Calculations on indium gallium aluminum arsenide (InGaAlAs₃) in P3m1, trigonal with DFT-PBEsol yield a unit cell volume (Z = 2) of 295.0 Å³.

With DFT-r2SCAN, we obtain for the Zr-Ag-Al compound Zr₂AgAl in Cmmm, orthorhombic a unit-cell volume (8 atoms) of 154.9 Å³ and a volume per atom of 19.36 Å³.

With DFT (LDA), we obtain for niobium zirconium nitride (Nb₃ZrN₄) in C2/m, monoclinic a volume of the unit cell of 171.8 Å³ and a number of formula units Z of 2.

Calculations on hafnium zirconium silicide (Hf₇ZrSi₈) in C2, monoclinic with DFT-PBE yield a unit cell volume of 549.3 Å³, a number of formula units Z of 2 and a volume per atom of 17.17 Å³.

Calculations on the Ta-W-Mo compound Ta₆WMo in I4/mmm, tetragonal with SevenNet-l3i5 (machine-learned potential) yield a volume of the conventional unit cell (16 atoms) of 282.8 Å³.

With rigid-ion Morse (force field), we obtain for Sr2GeO4 in P21/c a volume of the unit cell of 435.2 Å³ and a number of formula units Z of 4.

With DFT-PBEsol, we obtain for CSi in Pmma, orthorhombic a cell volume V (4 atoms) of 42.78 Å³.

With PET-MAD-S 1.6 (machine-learned potential), we obtain for orthorhombic MgO₃Si perovskite a unit cell volume (Z = 4) of 162.5 Å³.

With DFT-r2SCAN, we obtain for magnesium yttrium nickel silicide (MgY₂Ni₄Si₃) in P-4m2, tetragonal a unit cell volume (10 atoms) of 153.7 Å³.

Calculations on scandium gallium nitride (ScGaN₂) in C2/m, monoclinic with r2SCAN+rVV10 yield a unit cell volume (16 atoms) of 166.3 Å³.

With DFT-PBE, we obtain for the Tb-Cr-Fe-Ni compound Tb₂Cr₆Fe₆Ni₅ in R-3m, rhombohedral a volume of the unit cell (hexagonal axes, 57 atoms) of 752.4 Å³.

With DFT-PBEsol, we obtain for gallium aluminum arsenide (Ga₃AlAs₄) in P3m1, trigonal a volume of the unit cell of 182.0 Å³, a number of formula units Z of 1 and a volume per atom of 22.75 Å³.

With PET-MAD-S 1.6 (machine-learned potential), we obtain for sulvanite Cu3NbTe4 in P-43m a cell volume V (8 atoms) of 211.9 Å³ and a volume per atom of 26.48 Å³.

Calculations on sodium lanthanum vanadium oxide (NaLa₄VO₈) in Cmmm, orthorhombic with PBE+U yield a unit-cell volume of 403.2 Å³ and a number of atoms in the cell of 28.

With DFT-r2SCAN, we obtain for Ga4AsPSb2 in I-4 a cell volume V (16 atoms) of 397.9 Å³.

Calculations on CsRbInCl3 in C2/m with r2SCAN+rVV10 yield a unit cell volume of 866.6 Å³, a number of atoms in the cell of 24 and a volume per atom of 36.11 Å³.